Computed values

Compound & Method & n-SBH [eV] & p-SBH [eV] \\
\hline
Ge(110) with a VSi$_2$ overlayer & r2SCAN with HSE06 band edges & 0.62 & 0.03 \\